## In3CdNaP4 (#156), temperature: 300
Boltzmann equation in PET-MAD, on a structure that the potential relaxed and DFT didn't results
mean lattice thermal conductivity at 300 K by the Boltzmann equation in a learned potential: 1.84 W/(m K)
lattice thermal conductivity in its best direction at 300 K by the Boltzmann equation in a learned potential: 2.54 W/(m K)
lattice thermal conductivity in its worst direction at 300 K by the Boltzmann equation in a learned potential: 0.43 W/(m K)
ratio of the best direction's lattice thermal conductivity to the worst's at 300 K by the Boltzmann equation in a learned potential: 5.87
mean lattice thermal conductivity with one isotope of each element at 300 K by the Boltzmann equation in a learned potential: 1.84 W/(m K)
mean width of the phonons, as a share of their frequency, at 300 K by the Boltzmann equation in a learned potential: 4.24 %

## FeGe2 (#136)
r2SCAN meta-GGA results
bulk modulus: 99 GPa

## NbAu3Te4 (#215), W substitutional on Nb, growth conditions giving the lowest defect formation energy
r2SCAN+rVV10 with HSE06 band edges results
formation energy with Fermi level at valence band top (charge +1): 0.81 eV
formation energy with Fermi level at valence band top (charge 0): 1.77 eV
formation energy with Fermi level at valence band top (charge -1): 3.09 eV

## VMgAgO4 (#62), Mo substitutional on vanadium
r2SCAN with HSE06 band edges results
remark: further charges may be stable
transition level above valence band (+1/0): 2.96 eV
transition level below conduction band (+1/0): 0.86 eV

## Yb2Ba3O5Cl2 (#139)
r2SCAN meta-GGA results
electron mass (in the ab plane): 23 m_e

## dolomite-type MgSnB2O6, Si substitutional on B, growth conditions giving the lowest defect formation energy
r2SCAN with HSE06 band edges results
formation energy with Fermi level in mid gap: 1.63 eV

## C30H20Co2N6O8 (#2)
r2SCAN+rVV10 results
elastic constant (C44): 8.0 GPa
elastic constant (C55): 10.7 GPa
elastic constant (C66): 6.2 GPa
elastic constant (C14): 0.5 GPa
elastic constant (C15): -0.5 GPa
elastic constant (C16): -4.7 GPa

## Pt2MgY2 (#71)
r2SCAN meta-GGA results
elastic constant (C11): 160 GPa
elastic constant (C12): 71.4 GPa
elastic constant (C13): 81.8 GPa
elastic constant (C22): 188 GPa
elastic constant (C23): 56.6 GPa
elastic constant (C33): 160 GPa

## Ca2SiO4 (#8)
a fit to the RPA's screening (on r2SCAN's bands) results
inverse range of the screening: 1.41 Å⁻¹

## B19 PtMo, applied [010]–[001] shear of +2.4%
PBEsol+DMFT results
largest lasting moment of a d shell in the paramagnet: 0.095 μB
largest instantaneous moment of a d shell: 1.757 μB
mass enhancement of the quasiparticles: 1.085

## Mn2MgO4 (#88), temperature: 300 K
r2SCAN+U results
median free path (heat carriers): 75 nm
median speed (heat carriers): 4.0 km/s
median lifetime (heat carriers): 15 ps

## CaZnO2 (Pna21), (010) surface, ending in O over CaZn, O and CaZnO, from the bulk band edges
r2SCAN meta-GGA results
surface electron affinity: 2.19 eV

## Ga6NPAs4 (Pm)
r2SCAN meta-GGA results
volume: 20.2 Å³/atom

## glassy In0.1Te0.9
r2SCAN+rVV10 results
density: 5.774 g/cm³
Young's modulus: 20.740 GPa
mean coordination: 2.630
mean bond length: 2.875 Å

## AgBi2SbO6 (R3)
r2SCAN meta-GGA results
powder d: 6.52 pm/V
largest d with pump and harmonic polarised alike: 9.59 pm/V
Miller ratio: 0.071 pm/V

## K4BaSi3O9 (Ama2)
r2SCAN + SOC results
valence spin splitting: 1 meV
conduction spin splitting: 0.00 meV

## In4BaGe2 (#136)
r2SCAN meta-GGA results
electrons per atom (filled shells, Ba 5p): 6.0
band centre from the Fermi level (filled shells, Ba 5p): -14.24 eV
electrons per atom (filled shells, In 5s): 1.3
band centre from the Fermi level (filled shells, In 5s): -4.88 eV
electrons per atom (filled shells, In 5p): 1.8
band centre from the Fermi level (filled shells, In 5p): -3.88 eV

## RhBaNaH6 (#216)
r2SCAN meta-GGA results
mean Bader charge (Na): 0.87 e
mean Bader charge (Ba): 1.48 e
mean Bader charge (Rh): 0.08 e
mean Bader charge (H): -0.41 e

## MoMg3O6 (#148), conduction-band electrons
HSE06 + SOC results
Seebeck coefficient at 900 K (doping 1e+18 per cm³): -845 μV/K
Seebeck coefficient at 900 K (doping 1e+19 per cm³): -646 μV/K
Seebeck coefficient at 900 K (doping 1e+20 per cm³): -448 μV/K
Seebeck coefficient at 900 K (doping 1e+21 per cm³): -249 μV/K

## Na4NiPd3O8 (C2/m)
HSE06 hybrid DFT results
sizes of the largest moments within atomic spheres (Ni): 1.71 μB

## 4H-SiC, Cl substitutional on C neighboring an Al substitutional on Si
HSE06 hybrid DFT results
transition level above valence band (-1/-2): 3.11 eV
transition level below conduction band (-1/-2): 0.03 eV

## InTi2Zr2 (#139)
r2SCAN meta-GGA results
resistivity times mean free path along worst axis: 22.0 ×10⁻¹⁶ Ω m²

## GaZn2Ti5 (#139)
r2SCAN meta-GGA results
log moment slope with log volume: 1.68
hydrostatic bulk modulus: 115 GPa

## amorphous Al86Ti14 oxide
r2SCAN+rVV10 results
remark: a learned potential made the glass; this method failed its lab check; its conductivities tend to be low
Allen-Feldman thermal conductivity at 300 K: 1.52 W/(m K)
thermal diffusivity at 300 K: 0.597 mm²/s

## Co4RhV (#216)
MACE-MPA-0 (machine-learned potential) results
bulk modulus: 226 GPa

## HgTi2Zr2 (#65)
PET-OMat-S (machine-learned potential) results
volume: 20.4 Å³/atom

## Pt3YSi (#99)
r2SCAN meta-GGA results
nearest neighbours (Pt–Si): 2.26 Å
nearest neighbours (Y–Pt): 2.96 Å

## Ca3SiO4Cl2 (#14)
r2SCAN meta-GGA results
mean Bader charge (Ca): 1.63 e
mean Bader charge (Si): 3.30 e
mean Bader charge (O): -1.63 e
mean Bader charge (Cl): -0.83 e

## CaCr2O9P2 (#62)
r2SCAN+U results
electron effective mass: 7.70 m_e

## ZrPu3Rb2O12 (#8)
r2SCAN meta-GGA results
electron density of states mass: 6.8 m_e
effective density of conduction states at 300 K: 4.5e+20 per cm³
distance to the next conduction band of its spin: 0.02 eV
distance to the conduction bottom of the other spin: 0.76 eV
hole mass: 8.2 m_e
hole density of states mass: 6.2 m_e

## AlRuMnTa (#216)
r2SCAN meta-GGA results
magnetic moment: 0.00 μB/atom

## BiSCl (#156)
r2SCAN+D3(BJ) results
lowest optical phonon at the zone centre (negative if imaginary): 98.59 cm⁻¹
mean lattice thermal conductivity at 300 K: 2.582 W/(m K)
lattice thermal conductivity across the c axis at 300 K: 3.394 W/(m K)
lattice thermal conductivity along the c axis at 300 K: 0.958 W/(m K)
mean lattice thermal conductivity at 300 K with a single isotope of each element: 2.589 W/(m K)